α-SeO$_{2}$ by AM05 => unit-cell volume 379.9 Å³, number of formula units Z 8
La2Ir2Ag in Immm by PET-OMat-S (machine-learned potential) => unit cell volume (Z = 2) 230.5 Å³
HgPbSe2 in P-4m2 by r2SCAN+rVV10 => volume of the unit cell 136.4 Å³, number of atoms in the cell 4, volume per atom 34.10 Å³
Al1 Nb1 W1 in Imma, No. 74 by DFT (r2SCAN) => unit cell volume 198.4 Å³, number of formula units Z 4
MnCoNi4O8 in F-43m by PBE+U => cell volume (Z = 4) 580.7 Å³, volume per atom 10.37 Å³
Ga2AlAsSe2S in Cm by DFT-PBEsol => volume of the unit cell (14 atoms) 330.2 Å³
Al1 B1 Ga1 Sb3 in Cm, No. 8 by rev-vdW-DF2 => volume of the unit cell 589.1 Å³, number of atoms in the cell 24
Au1 Cu1 Hf8 Ni6 in Cm, No. 8 by PET-OMat-S (machine-learned potential) => unit cell volume (32 atoms) 537.5 Å³
D022 NbAl$_{3}$ in I4/mmm, No. 139 by PET-OMat-S (machine-learned potential) => cell volume 128.2 Å³, number of formula units Z 2, volume per atom 16.03 Å³
Cl3 Li1 Sn1 in R3c, No. 161 by HSEsol => cell volume (hexagonal axes) 734.7 Å³, number of atoms in the cell 30
Al1 H1 O2 in Pa$\bar{3}$, No. 205 by MACE-MPA-0 (machine-learned potential) => unit cell volume (16 atoms) 111.1 Å³
Al1 Cu1 Ni3 Ti1 in Amm2, No. 38 by DFT-PBEsol => unit cell volume (12 atoms) 142.0 Å³, volume per atom 11.83 Å³
rock-salt ZnO by WC => volume of the conventional unit cell (Z = 4) 76.54 Å³
Cd3ZnSe4 in P-4m2 by DFT-PBEsol => unit cell volume 213.5 Å³, number of formula units Z 1
YMoN3 in Ama2 by PET-MAD-S 1.6 (machine-learned potential) => unit-cell volume 294.4 Å³, number of atoms in the cell 20
AuInSe2 in P3m1 by AM05 => unit cell volume (4 atoms) 112.1 Å³